First-principles data

Q: What does DFT (r2SCAN) give for PdV2TiN (space group P4/mmm, No. 123) (remark: metallic, and in good metals electrons carry most of the heat)?
A: The Pugh's ductility index (B/G) is 1.77, the longitudinal wave velocity is 7.06 km/s, the vt is 4.01 km/s, the average acoustic velocity is 4.45 km/s, the Debye temp. is 567 K and the lower limit of lattice thermal conductivity is 1.5 W/(m·K).

Q: What does DFT (r2SCAN) give for HoGa3 (space group P63/mmc) (remark: metallic, and in good metals electrons carry most of the heat)?
A: The Pugh's ductility index (B/G) is 1.46, the longitudinal wave velocity is 4.26 km/s, the vt is 2.55 km/s, the average acoustic velocity is 2.82 km/s, the Debye temp. is 316 K and the lower limit of lattice thermal conductivity is 0.74 W/(m·K).